Calculated properties

## orthorhombic YRh3As2 (Pmmn, no. 59)
r2SCAN results
unit cell volume: 599.8 Å³
number of atoms in the cell: 36

## orthorhombic KCu2Sb4 (Fddd, no. 70)
r2SCAN+rVV10 results
conventional cell volume (56 atoms): 1600 Å³

## cubic cesium silver bismuth iodide (Fm-3m, no. 225)
PET-MAD-S 1.6 (machine-learned potential) results
cell volume: 1768 Å³
number of formula units Z: 4

## orthorhombic InAl3N4 (Pmm2, no. 25)
r2SCAN results
unit cell volume: 92.34 Å³
number of formula units Z: 1
volume per atom: 11.54 Å³

## orthorhombic KNaSe3 (Cmc21, no. 36)
r2SCAN+rVV10 results
unit cell volume (Z = 4): 541.4 Å³

## monoclinic LaYAl2 (P21/m, no. 11)
r2SCAN results
cell volume (8 atoms): 220.5 Å³
volume per atom: 27.56 Å³

## cubic yttrium platinum antimonide (F-43m, no. 216)
PBEsol results
cell volume (Z = 4): 278.3 Å³

## zinc-blende GaN (F-43m)
LAK results
cell volume (Z = 4): 94.36 Å³